Computed values

According to r2SCAN+rVV10, orthorhombic RbGeBr3 (Pna21) has a cell volume (Z = 4) of 677.4 Å³.
At the r²SCAN level, cubic Ba4O3 (Pm-3m) shows a cell volume of 172.7 Å³ and a number of formula units Z of 1.
At the PET-OMat-S (machine-learned potential) level, monoclinic HfTi2N3 (C2/c) shows a cell volume of 249.4 Å³, a number of atoms in the cell of 24 and a volume per atom of 10.39 Å³.
According to PET-OMat-S (machine-learned potential), orthorhombic SrTiO3 (Amm2) has a cell volume of 123.5 Å³ and a number of atoms in the cell of 10.
At the HSE level, monoclinic B2SeS (P2/m) shows a cell volume of 143.0 Å³ and a number of formula units Z of 2.
At the LDA level, BaTi2As2O (P4/mmm) shows a cell volume (Z = 1) of 112.3 Å³.
At the r²SCAN level, trigonal Al3Mo7N12 (P312) shows a cell volume of 218.9 Å³, a number of atoms in the cell of 22 and a volume per atom of 9.950 Å³.
According to r2SCAN+rVV10, orthorhombic Zr2WO6F2 (Cmm2) has a cell volume of 287.8 Å³, a number of atoms in the cell of 22 and a volume per atom of 13.08 Å³.
According to r²SCAN, hexagonal Li2W2P3Cl (P63/mmc) has a cell volume of 245.0 Å³ and a number of atoms in the cell of 16.
At the r2SCAN+rVV10 level, tetragonal CaIrSi3 (I4mm) shows a cell volume (10 atoms) of 171.7 Å³ and a volume per atom of 17.17 Å³.
At the r²SCAN level, tetragonal Na2ZnSiO4 (I-42m) shows a cell volume of 195.8 Å³ and a number of formula units Z of 2.
At the HSE level, murdochite-type Ni6MnO8 shows a cell volume of 576.0 Å³ and a number of atoms in the cell of 60.
At the r2SCAN+rVV10 level, cubic Ag3Sn2Ge3P6 (I-43m) shows a cell volume of 1154 Å³ and a number of atoms in the cell of 56.
According to OFR2, tetragonal SrHfAu2 (P4/mmm) has a cell volume of 89.90 Å³ and a number of formula units Z of 1.
At the r²SCAN level, tetragonal Mn7Co3Ga2C2 (I4/mmm) shows a cell volume of 336.0 Å³ and a number of formula units Z of 2.
According to HSE, monoclinic Li2Ba2HfSe5 (C2/m) has a cell volume (Z = 2) of 528.8 Å³ and a volume per atom of 26.44 Å³.